{"compound": "Tb7Cu3Te12", "space_group": "P1", "method": "HSE06", "remark": "4f levels left out", "computed band gap [eV]": 0.91}
{"compound": "IrCuZn4", "space_group": "Cmcm", "method": "r²SCAN", "ε_1 at 633 nm": -0.39, "optical dielectric constant (imaginary part, 633 nm)": 23}
{"compound": "YbI2", "space_group": "P-3m1", "system": "holes", "method": "r2SCAN + SOC", "remark": "The undoped crystal's own electrons and holes change the coefficient by 10 μV/K or more up to 10¹⁹ per cm³ at 300 K, up to 10²¹ at 600 K and up to 10²¹ at 900 K, and the second set's often at heavier doping and lower temperature too. Those values, of which some even have their sign reversed, hang on the gap, and on giving electrons and holes the same relaxation time. r2SCAN usually makes a gap too narrow. HSE06 gives these bands a gap of 2.43 eV; The holes are so heavy that they may hop rather than move in bands, which the calculation assumes", "S (900 K, doping 1e+18 cm⁻³) [μV K⁻¹]": -243, "S (900 K, doping 1e+19 cm⁻³) [μV K⁻¹]": -245, "S (900 K, doping 1e+20 cm⁻³) [μV K⁻¹]": -257, "S (900 K, doping 1e+21 cm⁻³) [μV K⁻¹]": -333}
{"compound": "In6MoO12", "space_group": "R-3", "method": "r²SCAN", "phonon free energy F_ph(50 K) [meV atom⁻¹]": 61, "phonon free energy F_ph(100 K) [meV atom⁻¹]": 59, "phonon free energy F_ph(200 K) [meV atom⁻¹]": 49, "phonon free energy F_ph(298 K) [meV atom⁻¹]": 30, "phonon free energy F_ph(600 K) [meV atom⁻¹]": -63, "phonon free energy F_ph(1000 K) [meV atom⁻¹]": -242}
{"compound": "Sc5Pd4Si6", "space_group": "Immm", "method": "r²SCAN", "unscreened intraband plasma energy [eV]": 2.24, "lowest unscreened intraband plasma energy over electric-field directions [eV]": 1.56, "lowest plasmon frequency [eV]": 17.09, "solar energy absorption of an opaque layer [%]": 50, "light transmittance τ_v of a 10 nm layer [%]": 22, "hyperbolic window width [eV]": 0.00}
{"compound": "TlBi2NbO6", "space_group": "R3", "method": "r²SCAN", "n(Bi 6p) per atom summed over filled states": 1.3, "occupied Bi 6p band centre relative to the VBM [eV]": -3.39, "n(Nb 4d) per atom summed over filled states": 2.5, "occupied Nb 4d band centre relative to the VBM [eV]": -3.66, "n(O 2p) per atom summed over filled states": 4.9, "occupied O 2p band centre relative to the VBM [eV]": -2.24}
{"compound": "Ga2Sn", "space_group": "Fd-3m", "method": "r²SCAN", "density of states at the Fermi energy [per eV per atom]": 0.45}
{"compound": "YRhTeO6", "space_group": "P-31c", "method": "r²SCAN", "root-mean-square displacement of oxygen along the c axis at 298 K [Å]": 0.081, "square root of the mean-square displacement (MSD) of O along an axis normal to c at 298 K [Å]": 0.075}
{"compound": "RbKCuAs", "space_group": "P21/m", "method": "PET-OMat-S (machine-learned potential)", "K_0 [GPa]": 19}
{"compound": "Si/Si0.75Ge0.25(001) heterostructure with N replacing an interfacial Ge or Si atom", "system": "1.66×10¹⁴ cm⁻²", "method": "r²SCAN", "remark": "another sort of site lies lower; the alloy is an ordered stand-in; a nearly equal site gives another shift", "ΔE (substituting for Si in bulk Si0.75Ge0.25, relative to the main interface site) [eV]": 0.08, "energy change on moving from the main interface site to an interstitial site in the interior of Si0.75Ge0.25 [eV]": -0.35, "ΔE (substituting for Ge in bulk Si0.75Ge0.25, relative to the main interface site) [eV]": 0.01, "ΔE (replacing Ge in Si0.75Ge0.25 atomic layer 6, with respect to the main interface site) [eV]": 0.01, "energy relative to the main interface site (Ge site, third atomic layer of Si0.75Ge0.25) [eV]": 0.03, "energy relative to the main interface site (Si site, third atomic layer of Si0.75Ge0.25) [eV]": 0.02}
{"compound": "Co2V2O7", "space_group": "C2/m", "method": "r2SCAN+U", "effective mass of holes in the b direction [m_e]": 2.4, "hole effective mass along [100] [m_e]": 4.5}
{"compound": "Ba2CuMgV2F14", "space_group": "C2/c", "method": "r2SCAN+U", "absolute value of eQV_zz/h at the copper nucleus [MHz]": 98.4, "highest NQR transition frequency for Cu [MHz]": 49.3, "main component V_zz of the EFG tensor at Mg [×10²¹ V/m²]": 1.31, "Mg-site field-gradient asymmetry parameter": 0.44, "absolute value of eQV_zz/h at the magnesium nucleus [MHz]": 6.32, "highest NQR transition frequency for Mg [MHz]": 1.83}
{"compound": "MgHf2Ni2 (100)", "space_group": "P4/mbm", "system": "14.4 Å thin film", "method": "GGA-PBEsol", "WF [eV]": 3.89}
{"compound": "GeWO5", "space_group": "Ima2", "method": "r2SCAN+rVV10", "E_f [eV per atom]": -2.08}
{"compound": "ordered Hf0.5Zr0.5S1.5Te0.5", "space_group": "Cm", "system": "(100) in-plane biaxial strain of -0.75%", "method": "vdW-DF2", "energy difference ΔE with respect to the unstrained lattice [meV atom⁻¹]": 1.311, "⟨σ_∥⟩ (tension positive) [GPa]": -0.909}
{"compound": "RbOH·H2O", "space_group": "Cmc21", "method": "r2SCAN shifted to the HSE06 gap", "direct absorption onset at α = 1 μm⁻¹ [eV]": 6.45, "computed E_onset − E_g [eV]": 0.31, "direct absorption onset at α = 10 μm⁻¹ [eV]": 7.57, "absorption coefficient at 589 nm from direct transitions [per μm]": 0.00, "ideal solar cell efficiency η (thickness L = 0.5 μm, direct absorption) [%]": 0.0}
{"compound": "baddeleyite-type HfO2", "system": "complex of an Y dopant on a Hf site and a Mg dopant on a Hf site", "method": "PBE0", "remark": "the host may rearrange around Mg_Hf–Y_Hf(+1); the host may rearrange around Mg_Hf(+1)", "binding energy E_b ((Mg_Hf–Y_Hf) (q = +1) formed from Mg_Hf (q = +1) + Y_Hf (q = 0), positive means attraction) [eV]": 0.89}
{"compound": "Li2CdSiSe2Te2", "space_group": "Fmm2", "method": "GGA-PBEsol", "lowest zone-center optical phonon frequency (negative if imaginary) [cm⁻¹]": 39.17}
{"compound": "WS2(0001) covered by GaPO4(0001)", "method": "r2SCAN+rVV10 with HSE06 band edges", "valence band offset E_v(film) − E_v(substrate) [eV]": -2.75, "conduction band offset E_c(film) − E_c(substrate) [eV]": 2.46}
{"compound": "FeGe", "space_group": "C2/m", "system": "T = 300 K", "method": "r²SCAN", "third-order anharmonic force in classically sampled thermal configurations as a percent of the harmonic force": 18, "percentage contribution of four-phonon processes to the scattering of heat-carrying phonons": 7, "coherences' conductivity κ_C as a percentage of total lattice thermal conductivity": 7}
{"compound": "La2MgAu4Sn3", "space_group": "P-4m2", "method": "r²SCAN", "absolute value of eQV_zz/h at the magnesium nucleus [MHz]": 2.40, "highest NQR transition frequency for Mg [MHz]": 0.721}
{"compound": "PdAl4Si", "space_group": "R-3m", "method": "revTPSS", "density of states within about 0.2 eV of the Fermi energy [states/eV per atom]": 0.314}
{"compound": "Zn2Al", "space_group": "C2/m", "system": "in the Au2Al lattice", "method": "PET-OMAD-S (machine-learned potential)", "lowest zone-center optical phonon frequency (negative if imaginary) [cm⁻¹]": 58.51}
{"compound": "C13H12BrF3O2", "space_group": "P21", "method": "r2SCAN + SOC", "r2SCAN band gap with spin-orbit coupling [eV]": 3.39}